DFT results

Calculations on CrCl2 [Pnnm] with B3LYP (remark: in its own antiferromagnetic order) yield a magnetic moment of 0.00 μB/formula unit.
Calculations on Y2PdZn16 [R3m] with r²SCAN yield a M_tot per f.u. of 0.00 Bohr magnetons.
Calculations on Ca2BCF3 [Pcca] with r2SCAN+rVV10 yield a total magnetization of 0.00 μB per formula unit.
With r²SCAN, we obtain for RbSbO2 [C2/c] a magnetic moment of 0.00 μB/formula unit.